ZrSn2 (I41/amd) by DFT-PBEsol -> volume of the conventional unit cell (Z = 8) 544.7 Å³
TiO (#148) by r²SCAN+U -> volume of the conventional unit cell (hexagonal axes, Z = 18) 401.0 Å³, volume per atom 11.14 Å³
D019 MgCd3 by MS2 -> volume of the conventional unit cell 164.0 Å³, number of atoms in the cell 8
ZrSnPtS6 (P3m1) by rev-vdW-DF2 -> volume of the conventional unit cell (9 atoms) 192.6 Å³
YGaSe3 (#160) by MACE-MPA-0+D3(BJ) (machine-learned potential) -> volume of the conventional unit cell (hexagonal axes) 394.7 Å³, number of atoms in the cell 15, volume per atom 26.31 Å³
Zr2Ti5N8 (#2) by DFT-r2SCAN -> volume of the conventional unit cell (Z = 1) 161.0 Å³
CSi3 (#156) by MACE-MPA-0 (machine-learned potential) -> volume of the conventional unit cell 58.31 Å³, number of formula units Z 1
SrAg2 (Imma) by DFT-r2SCAN -> volume of the conventional unit cell (12 atoms) 306.2 Å³, volume per atom 25.52 Å³